Calculations on Hf3AlB4 (Pmmm) with r2SCAN yield a permittivity at 633 nm (ε1) of 6.0 and a permittivity at 633 nm (ε2) of 18.